Calculated properties

Task: estimate the LAK result for HfSc$_{2}$SrO$_{6}$ (R$\bar{3}$, No. 148).
Answer: unit cell volume (hexagonal axes, Z = 3) 430.2 Å³

Task: estimate the r2SCAN+rVV10 result for ZrAlScSe$_{5}$ (Pnma, No. 62).
Answer: unit cell volume 852.8 Å³ and number of formula units Z 4

Task: estimate the DFT-PBEsol result for Cu$_{2}$CsI$_{3}$ (Cmcm, No. 63).
Answer: unit cell volume (Z = 4) 800.6 Å³ and volume per atom 33.36 Å³

Task: estimate the DFT-r2SCAN result for L12 Au$_{3}$Ag.
Answer: unit cell volume (4 atoms) 69.66 Å³